{"compound": "monoclinic C₁₀H₈I₂N₂O₂Pb", "space_group": "#15", "method": "r2SCAN+rVV10", "elastic constant (C44) [GPa]": 2.7, "elastic constant (C55) [GPa]": 8.6, "elastic constant (C66) [GPa]": 4.1, "elastic constant (C15) [GPa]": 0.5, "elastic constant (C25) [GPa]": -5.1, "elastic constant (C35) [GPa]": 1.7}
{"compound": "ZnFeF4", "space_group": "Cmmm", "method": "r2SCAN+U", "elastic constant (C44) [GPa]": 27.8, "elastic constant (C55) [GPa]": 43.0, "elastic constant (C66) [GPa]": 14.1}
{"compound": "MgSiF6", "space_group": "R-3", "method": "r2SCAN", "elastic constant (C11) [GPa]": 79.8, "elastic constant (C12) [GPa]": -25.3, "elastic constant (C13) [GPa]": 27.4, "elastic constant (C33) [GPa]": 121, "elastic constant (C44) [GPa]": 62.6, "elastic constant (C14) [GPa]": -26.1}
{"compound": "MgHgS2", "space_group": "Pmc21", "method": "r2SCAN", "elastic constant (C11) [GPa]": 84.0, "elastic constant (C12) [GPa]": 49.1, "elastic constant (C13) [GPa]": 43.2, "elastic constant (C22) [GPa]": 79.9, "elastic constant (C23) [GPa]": 42.3, "elastic constant (C33) [GPa]": 95.9}
{"compound": "tetragonal InF (indium(I) fluoride)", "space_group": "#129", "method": "r2SCAN+rVV10", "elastic constant (C11) [GPa]": 36.6, "elastic constant (C12) [GPa]": 28.1, "elastic constant (C13) [GPa]": 6.6, "elastic constant (C33) [GPa]": 30.8, "elastic constant (C44) [GPa]": 24.7, "elastic constant (C66) [GPa]": 31.2}
{"compound": "V3Ni4As4", "space_group": "Pm", "method": "r2SCAN", "elastic constant (C44) [GPa]": 80.0, "elastic constant (C55) [GPa]": 71.6, "elastic constant (C66) [GPa]": 71.0, "elastic constant (C15) [GPa]": 0.4, "elastic constant (C25) [GPa]": 0.8, "elastic constant (C35) [GPa]": 4.6}
{"compound": "triclinic MnTa₂F₁₂", "space_group": "#2", "method": "r2SCAN+U+rVV10", "elastic constant (C11) [GPa]": 35.3, "elastic constant (C12) [GPa]": 11.3, "elastic constant (C13) [GPa]": 11.9, "elastic constant (C22) [GPa]": 49.6, "elastic constant (C23) [GPa]": 18.1, "elastic constant (C33) [GPa]": 36.7}
{"compound": "MgMn4O8", "space_group": "Pc", "method": "r2SCAN+U", "elastic constant (C11) [GPa]": 219, "elastic constant (C12) [GPa]": 73.7, "elastic constant (C13) [GPa]": 111, "elastic constant (C22) [GPa]": 220, "elastic constant (C23) [GPa]": 109, "elastic constant (C33) [GPa]": 184}
{"compound": "tetragonal SrMgRh₂Ge₂", "space_group": "#99", "method": "r2SCAN", "elastic constant (C11) [GPa]": 147, "elastic constant (C12) [GPa]": 54.3, "elastic constant (C13) [GPa]": 42.1, "elastic constant (C33) [GPa]": 70.9, "elastic constant (C44) [GPa]": 25.7, "elastic constant (C66) [GPa]": 73.0}
{"compound": "monoclinic Dy₂Fe₁₂P₇", "space_group": "#6", "method": "r2SCAN", "elastic constant (C44) [GPa]": 88.6, "elastic constant (C55) [GPa]": 83.3, "elastic constant (C66) [GPa]": 89.8, "elastic constant (C15) [GPa]": -4.2, "elastic constant (C25) [GPa]": 4.5, "elastic constant (C35) [GPa]": 1.0}
{"compound": "Zr3NbBi", "space_group": "C2/m", "method": "r2SCAN", "elastic constant (C44) [GPa]": 55.0, "elastic constant (C55) [GPa]": 41.9, "elastic constant (C66) [GPa]": 47.9, "elastic constant (C15) [GPa]": -0.6, "elastic constant (C25) [GPa]": 2.5, "elastic constant (C35) [GPa]": 9.7}
{"compound": "La2Hf2O7", "space_group": "Cmc21", "method": "r2SCAN", "elastic constant (C11) [GPa]": 341, "elastic constant (C12) [GPa]": 72.3, "elastic constant (C13) [GPa]": 102, "elastic constant (C22) [GPa]": 142, "elastic constant (C23) [GPa]": 49.7, "elastic constant (C33) [GPa]": 203}